* MgCa₅SSe₅ in Cm, monoclinic: DFT (r2SCAN) cell volume 593.1 Å³, number of formula units Z 2